When Cs3K2AuBi2 (No. 166) is calculated with r2SCAN meta-GGA, the unit cell volume (hexagonal axes) is 1040 Å³, the number of formula units Z is 3 and the volume per atom is 43.35 Å³.

We ran DFT (PBEsol) on ordered Sn0.2Ge0.1Si0.7 (No. 44) and found that its volume of the unit cell (20 atoms) is 456.3 Å³.